- SrPt2Al9 (space group P6/mmm): rMS-RPBEl cell volume V 234.3 Å³, number of formula units Z 1